formula	symmetry	theory	remark	result
NaAgCO3	C2/c	DFT-r2SCAN	-	unit cell volume 611.0 Å³; number of atoms in the cell 48
CuHfNb	P4/nmm, #129	MS-PBEl	-	unit cell volume 101.7 Å³; number of formula units Z 2
ZrSnSeS3	Pmn21	r2SCAN+rVV10	-	volume of the conventional unit cell 289.2 Å³; number of atoms in the cell 12; volume per atom 24.10 Å³
alpha′-Ag3In	Pm-3m, #221	HSE03	-	cell volume (Z = 1) 74.99 Å³
Pb2LaTaO6	R-3	DFT-HSE06	-	cell volume (hexagonal axes, 30 atoms) 467.8 Å³
Ir2Ta3Zr3	R32, #155	DFT-PBEsol	-	conventional cell volume (hexagonal axes) 428.4 Å³; number of formula units Z 3
Ag3Pd	Pm-3m, #221	DFT-r2SCAN	-	conventional cell volume (Z = 1) 66.38 Å³
F6LiRu	R-3, #148	DFT (LDA)	doubtful: it relaxed to a cell whose proportions differ from the given one's by over 8%	cell volume V (hexagonal axes) 261.7 Å³; number of atoms in the cell 24; volume per atom 10.90 Å³
OZn	F-43m, #216	r2SCANh	-	conventional cell volume 93.84 Å³; number of atoms in the cell 8
C5FeSe5	C2/c	rVV10	-	unit cell volume 1069 Å³; number of formula units Z 4
Sc10O6Se9	C2/m	r2SCAN+rVV10	-	cell volume (50 atoms) 887.5 Å³; volume per atom 17.75 Å³
geikielite (MgTiO3)	R-3	SOGGA	-	unit cell volume (hexagonal axes) 304.7 Å³; number of formula units Z 6; volume per atom 10.16 Å³
CdIn6O12Sr3Te	R3m, #160	DFT-PBEsol	-	conventional cell volume (hexagonal axes, Z = 3) 1520 Å³
HgMgS2	P-4m2, #115	DFT (LDA)	-	unit cell volume (4 atoms) 92.63 Å³; volume per atom 23.16 Å³
AlGa2N3	Imm2, #44	DFT (LDA)	-	volume of the unit cell 129.8 Å³; number of atoms in the cell 12
Ac2IrO6	P2_1/c, #14	DFT-r2SCAN	-	unit cell volume (Z = 2) 284.4 Å³